Computed values

Task: estimate the DFT-r2SCAN result for WO3 (P-421m).
Answer: percent expansion of the a axis for 1% volume expansion 0.25 and Δc/c (%) per 1% ΔV/V 0.51

Q: What does r²SCAN+rVV10 give for CuCrAs2S6 (P-31c)?
A: The energy barrier for interlayer sliding is 2.31 meV/Å² and the sliding energy barrier (higher value if there are two interlayer gaps) is 2.31 meV/Å².

Q: What does DFT-r2SCAN give for Ca2Ag3TaO6 (No. 12) (at 300 K)?
A: The Λ_median of heat-carrying phonons is 51 nm, the median group velocity of heat-carrying phonons is 2.8 km/s and the median relaxation time of heat-carrying phonons is 14 ps.

As measured, AlTaO4 (alumotantite, Pbcn) has a density of 7.47 g/cm³.
Task: estimate the DFT-r2SCAN result for AlTaO4 (aluminium tantalate) (No. 12).
Answer: crystallographic density Dx 6.41 g/cm^3, formation energy ΔEcp relative to the most competing phases 7 meV atom⁻¹ and cohesive energy 7.02 eV atom⁻¹

Q: What does DFT-r2SCAN give for CaYAu3 (No. 63)?
A: The wavelength of the dip in reflectivity is 400 nm and the reflectance at the dip is 32 %.

Q: What does DFT-PBEsol give for TiTa7 (No. 123) (on the lattice of TiMo7)?
A: The lowest zone-centre optic mode frequency (negative when imaginary) is 100.0 cm-1.

Task: estimate the r²SCAN+rVV10 result for In2SnBi (No. 59).
Answer: K0 52 GPa

Q: What does r²SCAN+rVV10 give for a randomly mixed alloy of Pb0.486Ca0.514Te (No. 225)?
A: The mean nearest-neighbour Pb–Te distance is 3.24 Å and the mean nearest-neighbour Ca–Te distance is 3.19 Å.